| Formula | Space group | System | Theory | Remark | Result |
|---|---|---|---|---|---|
| D019 Ti₃In | #194 | (0001) slab | DFT (r2SCAN) | - | surface energy σ 1.9 J/m^2 |
| a-Sn-Ga-W-O (cation ratio Sn:Ga:W = 62:26:12) | - | - | r²SCAN+rVV10 | a learned potential made the glass | 300 K min. thermal conductivity (Cahill-Pohl) 0.93 W/m·K; Cahill–Pohl κ_min(T → ∞) 1.0 W/m·K; longitudinal sound velocity 4.98 km/s; transverse sound velocity 2.66 km/s |
| tetragonal Y₂Pt₃CuGe₄ | #115 | neutral Y vacancy, relative to the pure elements, supercell of 30 atoms | MACE-MPA-0 (machine-learned potential) | - | ΔE_f 3.8 eV |
| orthorhombic Zr₄Ga₃Al | #25 | - | MS-B86bl | - | calculated energy gap 0.0 eV |
| Y2NiF8 | C2/m | (110) surface, 16.5 Å film | r²SCAN+rVV10 | - | surface energy σ 1.3 J/m^2 |
| Pb3Hg2S5 | C2/m | - | hybrid DFT (HSE06) | - | density ρ 7.803 g cm⁻³; ⟨d_NN⟩ 2.614 Å; lattice parameter along the a axis 12.74 Å; b-axis lattice constant 5.992 Å; lattice constant c 8.662 Å; β angle of the conventional unit cell 130.4 degrees |
| trigonal CaAs₂O₆ | #162 | - | G0W0@r²SCAN | - | minimum direct gap from r²SCAN-based G₀W₀ 6.98 eV; ΔE_g (direct minus fundamental, G0W0 from r²SCAN) 0.32 eV |
| cubic Fr₂CsAgF₆ | #225 | - | DFT (r2SCAN) | - | formation energy from the elements -2.2 eV atom⁻¹ |
| Sr2ZnWO6 | Fm-3m | - | DFT (r2SCAN) | - | formation energy from the elements -2.7 eV atom⁻¹ |
| rhombohedral CsGdS₂ | #166 | T/K = 300 | r²SCAN+rVV10 | - | median mean free path of heat carriers 26 nm; median v_g of heat-carrying phonons 1.9 km/s; median relaxation time of heat-carrying phonons 13 ps |
| Y7Pd2Au | Cmc21 | - | DFT (r2SCAN) | - | shear modulus 19 GPa; Young's modulus 52 GPa |
| Y4RhIr2 | R-3m | - | DFT (r2SCAN) | - | reflectivity (450 nm) 44 %; reflectivity (550 nm) 52 %; reflectivity (633 nm) 56 %; reflectivity (650 nm) 56 % |
| monoclinic K₃Mn(CO₃)(PO₄) | #11 | - | r²SCAN+U | - | highest spin moment in any atom-centred sphere 4.18 Bohr magnetons |
| monoclinic La(CN₂)Cl | #11 | - | DFT (r2SCAN) | - | single-axis rms displacement u_rms (La, 0 K) 0.035 Å; single-axis rms displacement u_rms (C, 0 K) 0.057 Å; single-axis rms displacement u_rms (N, 0 K) 0.062 Å; single-axis rms displacement u_rms (Cl, 0 K) 0.055 Å |
| hexagonal Ag₆Zn₆Ga | #191 | - | DFT (r2SCAN) | - | first-neighbor distance r(Zn–Zn) 2.54 Å; first-neighbor distance r(Ag–Ag) 2.72 Å; shortest Ag–Zn bond length 2.74 Å; shortest Ag–Ga bond length 2.94 Å |
| monoclinic La₄RuAg₂ | #12 | - | DFT (r2SCAN) | metallic, and in good metals electrons carry most of the heat | Pugh's ratio B/G 3.33; longitudinal acoustic velocity 2.67 km/s; shear sound velocity 1.24 km/s; mean sound velocity v_m 1.39 km/s; Θ_D 133 K; minimum lattice thermal conductivity κ_min 0.30 W/m·K |